Calculated properties

LuMg2 (Fd-3m)
functional: phonons alone in r2SCAN, at 300 K
electron λ_mfp (300 K, r2SCAN): 6.4 nm